* tetragonal V5MnRu4 [No. 123]: DFT-r2SCAN colour CIELAB (L*) 80, colour CIELAB (a*) 2, colour CIELAB (b*) -2, colour CIELAB (C*) 3
* trigonal LaIrI [No. 164]: r²SCAN+rVV10 colour CIELAB (L*) 68, colour CIELAB (a*) 1, colour CIELAB (b*) -2, colour CIELAB (C*) 3